Zr2ZnGe2 in C2/m by DFT (r2SCAN) => Vzz at the Zn nucleus 2.60 ×10²¹ V/m², electric field gradient asymmetry η at the zinc nucleus 0.30, Zn quadrupolar coupling constant CQ (absolute value) 7.67 MHz, highest Zn NQR frequency 2.26 MHz
Ir1 Pd3 Te6 in Cm by MACE-MPA-0 (machine-learned potential) => lowest Γ-point phonon frequency excluding acoustic modes (imaginary reported as negative) 17.63 1/cm
Rh1 Ru1 Sc2 in Fm-3m by DFT (r2SCAN) => λ at the reflectance dip 410 nm, reflectivity at the bottom of the spectral dip 35 %
C4 Ge1 Si3 in P63mc by DFT (r2SCAN) => density ρ 3.97 g cm⁻³, energy above the convex hull of competing phases 99 meV/atom, cohesive energy per atom 6.17 eV per atom
Cu1 La2 Pd3 Zn4 in P-4m2 by DFT (r2SCAN) => bare intraband plasma frequency ħω_p 4.82 eV, smallest principal value of unscreened ħω_p 3.96 eV, energy of the lowest plasmon mode 11.20 eV, −ε1/ε2 at 633 nm 0.56, solar-weighted absorptance of an optically thick sample 33 %, luminous transmittance of a 10 nm thick film 32 %
K6Na14ZnTl18 in Pm-3 by DFT (r2SCAN) => mean K Bader volume 25.1 Å³, mean Na Bader volume 12.4 Å³, mean Zn Bader volume 17.2 Å³, mean Tl Bader volume 46.7 Å³
Ge1 Hf2 Ir1 in P21/m by DFT (r2SCAN) => ratio of absorption cross-section to particle volume for a small sphere suspended in water at wavelengths of 400 to 700 nm 15 μm²/μm³, ratio of absorption cross-section to particle volume for a small sphere suspended in water at wavelengths of 700 to 1350 nm 5.6 μm²/μm³
As1 Mn2 in P4/nmm by DFT (r2SCAN) => pressure derivative of the highest mode frequency 5.0 cm-1/GPa, γi of the highest-frequency mode 1.44, minimum mode Grüneisen parameter for frequencies at or above 50 cm-1 0.8, bulk modulus of elasticity 74 GPa
Mg5Zr in C2/m by DFT (r2SCAN) => shear modulus 25.4 GPa, Young's modulus of elasticity 64.6 GPa, Poisson's ratio 0.27, density ρ 2.63 g cm⁻³, bulk modulus −V(∂P/∂V) 47.3 GPa, universal anisotropy factor AU 3.5
Cs3 Na1 Se6 Th2 in C2/m by r2SCAN+rVV10 => Vzz at the Na nucleus 0.29 ×10²¹ V/m², electric field gradient asymmetry η at the sodium nucleus 0.56, Na quadrupolar coupling constant CQ (absolute value) 0.733 MHz, highest Na NQR frequency 0.386 MHz, Vzz at the Th nucleus 7.26 ×10²¹ V/m², electric field gradient asymmetry η at the thorium nucleus 0.12
Ag2 C4 N4 S4 Zn1 in C2/c by DFT (r2SCAN) => bulk modulus B0 13 GPa
In3 S6 Sc1 in R3 by hybrid DFT (HSE06) => calculated minimum direct energy gap 2.50 eV